DFT results

* V6Mn5Ge (Immm, No. 71): r²SCAN hull distance 39 meV/atom, cohesive energy 4.23 eV/atom, density of states at the Fermi level 0.69 per eV per atom, γ_bare 19.6 mJ/(mol K²), crystallographic density Dx 6.62 g/cc
* amorphous Fe87Zr13: r²SCAN (remark: a learned potential made the glass) vibrational contribution to the entropy at room temperature 3.73 k_B per atom, ZPVE 34.7 meV/atom
* Ba2AgZn4In3 (P-4m2): r²SCAN hull distance 69 meV/atom, cohesive energy 2.34 eV/atom, density of states at the Fermi level 0.39 per eV per atom, γ_bare 9.1 mJ/(mol K²), crystallographic density Dx 6.56 g/cc
* Zr3AlCN (P-3m1): r²SCAN hull distance 74 meV/atom, cohesive energy 6.65 eV/atom, density of states at the Fermi level 0.38 per eV per atom, γ_bare 5.34 mJ/(mol K²), crystallographic density Dx 5.85 g/cc